When glassy Si0.86Sc0.14O1.93 is calculated with r2SCAN meta-GGA (remark: a learned potential made the glass), the calculated gap with tail states is 4.535 eV.

We ran HSE06 hybrid DFT on glassy SiYScOxNy (Si:Y:Sc = 82:13:5, O:N = 62:38) (remark: a learned potential made the glass) and found that its calculated gap with tail states is 4.388 eV.

We ran HSE06 hybrid DFT on glassy O0.625Al0.25Hf0.125 (remark: a learned potential made the glass) and found that its calculated gap with tail states is 5.73 eV.

We ran HSE06 hybrid DFT on amorphous Si65Al27Y8 oxide (remark: a learned potential made the glass) and found that its calculated gap with tail states is 5.870 eV.

When glassy SiAlYOxNy (Si:Al:Y = 47:30:23, O:N = 87:13) is calculated with HSE06 hybrid DFT (remark: a learned potential made the glass), the calculated gap with tail states is 4.843 eV.